DFT results

With PET-OMat-S (machine-learned potential), we obtain for tetragonal GaCuMo4 [#97] a unit cell volume (Z = 2) of 182.3 Å³.

With DFT (PBE), we obtain for orthorhombic SnTiO4 [#65] a volume of the conventional unit cell of 139.1 Å³ and a number of formula units Z of 2.

With r²SCAN+rVV10, we obtain for Rb2TlIrCl6 [Pmmn] a volume of the unit cell (20 atoms) of 586.8 Å³.

With DFT (r2SCAN), we obtain for cubic AlPtBa [#198] a unit-cell volume (Z = 4) of 327.5 Å³.